orthorhombic NbTi$_3$Si$_2$Ge$_2$ (Pmm2, No. 25)
functional: PET-MAD-S 1.6 (machine-learned potential)
cell volume V (8 atoms): 125.2 Å³

orthorhombic Ti$_6$Nb$_3$Ni$_2$Pd (Cmmm, No. 65)
functional: DFT-PBEsol
remark: doubtful: it relaxed to a cell whose proportions differ from the given one's by over 8%
volume of the conventional unit cell: 366.7 Å³
number of formula units Z: 2
volume per atom: 15.28 Å³

orthorhombic InGa$_2$NAs$_2$ (Imm2, No. 44)
functional: DFT-r2SCAN
unit-cell volume (Z = 2): 240.0 Å³

NbAs2 (C2/m)
functional: DFT-r2SCAN
volume of the conventional unit cell: 218.3 Å³
number of atoms in the cell: 12

tetragonal HfCr$_2$In (P4/mmm, No. 123)
functional: OFR2
remark: not the ground state
unit cell volume: 66.96 Å³
number of atoms in the cell: 4
volume per atom: 16.74 Å³

tetragonal HfPdGa$_5$ (P4/mmm, No. 123)
functional: DFT-r2SCAN
unit cell volume: 119.9 Å³
number of atoms in the cell: 7

SrCaHf2O6 (P4/mmm)
functional: DFT-PBE
volume of the unit cell: 141.1 Å³
number of atoms in the cell: 10

rhombohedral Mg$_2$InN (R-3m, No. 166)
functional: DFT (LDA)
volume of the conventional unit cell (hexagonal axes): 197.0 Å³
number of atoms in the cell: 12